formula, symmetry, functional, result
Co3NiSe4S4, C2/m, r²SCAN+rVV10, conventional cell volume (Z = 2) 394.5 Å³
Ag10Ge4O13, P-1, DFT-r2SCAN, unit cell volume (Z = 2) 776.0 Å³; volume per atom 14.37 Å³
Mo-Al compound Mo3Al5, P4/mmm, DFT (LDA), cell volume (Z = 1) 117.4 Å³; volume per atom 14.67 Å³
Sr-Ru-Ga compound SrRuGa3, C2/m, DFT-r2SCAN, unit-cell volume 403.8 Å³; number of atoms in the cell 20
rhodium antimonide (RhSb), P6_3/mmc, DFT-HSE06, unit-cell volume (4 atoms) 75.22 Å³; volume per atom 18.80 Å³
Au-Ag-Cd compound Au4Ag4Cd, I4/mmm, DFT-HSE06, unit cell volume (Z = 2) 321.2 Å³; volume per atom 17.84 Å³
cesium sodium antimonide (Cs2NaSb), Cmcm, DFT-PBE, unit-cell volume (16 atoms) 792.0 Å³
KDy3S4, P63/mmc, DFT-r2SCAN, unit cell volume (Z = 2) 370.4 Å³; volume per atom 23.15 Å³